ScPt2In7 (No. 139) / r²SCAN / stiffness matrix element C11 141 GPa / stiffness matrix element C12 49.7 GPa / stiffness matrix element C13 66.7 GPa / stiffness matrix element C33 133 GPa / stiffness matrix element C44 33.9 GPa / stiffness matrix element C66 32.3 GPa
Y3IrGa3 (No. 12) / r²SCAN / stiffness matrix element C46 1.9 GPa
Bi2CoTiO6 (No. 146) / r2SCAN+U / stiffness matrix element C15 6.1 GPa
Gd2MgIrO6 (No. 14) / r²SCAN / stiffness matrix element C46 -4.0 GPa
angelellite (Fe4O3(AsO4)2) / r2SCAN+U / stiffness matrix element C45 4.6 GPa / stiffness matrix element C46 -5.0 GPa / stiffness matrix element C56 5.3 GPa
YbNiO3 (No. 14) / r2SCAN+U / stiffness matrix element C46 0.1 GPa
VSb(SeO3)4 (No. 14) / r²SCAN / stiffness matrix element C46 0.2 GPa
Sc3Zr5N8 (No. 166) / r²SCAN / stiffness matrix element C11 470 GPa / stiffness matrix element C12 124 GPa / stiffness matrix element C13 138 GPa / stiffness matrix element C33 456 GPa / stiffness matrix element C44 183 GPa / stiffness matrix element C14 -15.4 GPa
InIrO4 (No. 109) / r²SCAN / stiffness matrix element C11 393 GPa / stiffness matrix element C12 38.1 GPa / stiffness matrix element C13 154 GPa / stiffness matrix element C33 399 GPa / stiffness matrix element C44 85.3 GPa
MnPt5Cu4 (No. 51) / r²SCAN (remark: elastically unstable) / stiffness matrix element C11 330 GPa / stiffness matrix element C12 172 GPa / stiffness matrix element C13 110 GPa / stiffness matrix element C22 245 GPa / stiffness matrix element C23 219 GPa / stiffness matrix element C33 263 GPa
Rb2MoS4 (No. 62) / r2SCAN+rVV10 / stiffness matrix element C11 35.7 GPa / stiffness matrix element C12 9.9 GPa / stiffness matrix element C13 11.8 GPa / stiffness matrix element C22 39.2 GPa / stiffness matrix element C23 8.7 GPa / stiffness matrix element C33 34.2 GPa
AlIrO4 (No. 65) / r²SCAN / stiffness matrix element C44 162 GPa / stiffness matrix element C55 110 GPa / stiffness matrix element C66 56.5 GPa